Calculated properties

Ag1 Sb1 Te1 in Pnma was studied in r2SCAN+rVV10, where its formation energy equals -0.01 eV/atom.
FeCu3Si6N6 in P-31m was studied in r2SCAN, where its formation energy equals 0.71 eV/atom.